Simulation summary

Calculations on a native tellurium interstitial (Te_i) in Mg3TeO6 (R3) (growth conditions giving the lowest defect formation energy) with r²SCAN with HSE06 band edges (remark: further charges may be stable) yield a formation energy with Fermi level in mid gap of 5.09 eV.

With r²SCAN with HSE06 band edges, we obtain for oxygen at the antimony position (O_Sb) in half-Heusler NbFeSb (growth conditions giving the lowest defect formation energy) (remark: further charges may be stable) a formation energy with Fermi level in mid gap of 6.36 eV.

Calculations on a tellurium vacancy (V_Te) in Te3SeO8 (P-1) (2i site, fractional coordinates 0.0, 0.26, 0.43, growth regime where this defect forms most readily) with r²SCAN+rVV10 with HSE06 band edges (remark: From another starting structure this defect rearranged the whole cell, so a lower form exists, its energies are upper limits, and its levels may be wrong) yield a formation energy with Fermi level in mid gap of 1.94 eV.

With r²SCAN+rVV10 with HSE06 band edges, we obtain for a magnesium vacancy (V_Mg) in Mg2Al2S5 (magnesium aluminum sulfide) (P-3m1) (growth conditions giving the lowest defect formation energy) (remark: further charges may be stable) a formation energy with Fermi level in mid gap of 1.47 eV.